r²SCAN gives Y2Mo2Si2C [C2/m] a resistivity times mean free path along worst axis of 55.0 ×10⁻¹⁶ Ω m². r²SCAN gives B31 RhGe a resistivity times mean free path along worst axis of 31.1 ×10⁻¹⁶ Ω m².